Calculated properties

orthorhombic InAlPSb (P2221)
functional: HSE
cell volume: 217.4 Å³
number of formula units Z: 2

Te-I
functional: PET-MAD-S 1.6 (machine-learned potential)
cell volume: 109.3 Å³
number of atoms in the cell: 3